First-principles data

r2SCAN meta-GGA predicts that MgZrAgSn in Pmmm has a Fermi-level DOS including spin-orbit effects of 0.37 per eV per atom.
r2SCAN meta-GGA gives EuOsRhB2 in F222 a Fermi-level DOS including spin-orbit effects of 0.89 per eV per atom.
r2SCAN meta-GGA gives Ni2Pd5Pt2 in C2/m a Fermi-level DOS including spin-orbit effects of 1.11 per eV per atom.
r²SCAN+rVV10 predicts that Ge3SbSe6 in P21/m has a Fermi-level DOS including spin-orbit effects of 0.18 per eV per atom.
r²SCAN+rVV10 predicts that Ba2IrInN in P4/mmm has a Fermi-level DOS including spin-orbit effects of 0.52 per eV per atom.
r2SCAN meta-GGA predicts that Gd3Pd6Sb5 in Pmmn has a Fermi-level DOS including spin-orbit effects of 0.41 per eV per atom.
r²SCAN+rVV10 predicts that Ge2SbSe3 in P21/m has a Fermi-level DOS including spin-orbit effects of 0.22 per eV per atom.
r2SCAN meta-GGA gives ordered MnSb0.75As0.25 in P-6m2 a Fermi-level DOS including spin-orbit effects of 0.45 per eV per atom.
r2SCAN meta-GGA gives Rh2TaSi in I4/mmm a Fermi-level DOS including spin-orbit effects of 0.59 per eV per atom and a cohesive energy per atom with spin-orbit coupling (SOC) of 6.32 eV per atom.
r2SCAN meta-GGA predicts that Hf5Co4Zn in P4/mmm has a Fermi-level DOS including spin-orbit effects of 0.39 per eV per atom and a cohesive energy per atom with spin-orbit coupling (SOC) of 5.39 eV per atom.
r2SCAN meta-GGA predicts that BaPt3As3 in Pm-3n has a Fermi-level DOS including spin-orbit effects of 0.66 per eV per atom.
r2SCAN meta-GGA gives Mg15Hf in P-6m2 a Fermi-level DOS including spin-orbit effects of 0.45 per eV per atom and a cohesive energy per atom with spin-orbit coupling (SOC) of 1.94 eV per atom.